We ran PBE0 on FeAl₈Si₇O₂₈ [P1, triclinic] and found that its unit cell volume is 471.7 Å³ and its number of atoms in the cell is 44.
When cubic Na₃PS₄ is calculated with r²SCAN+rVV10, the unit cell volume is 331.0 Å³ and the number of atoms in the cell is 16.